r2SCAN meta-GGA gives Al2V3C (space group P4_132, cubic) (species: O2) an energy liberated on incorporation of O2 of 10.53 eV per molecule and an O2 mass uptake (step 1) of 7.3 %.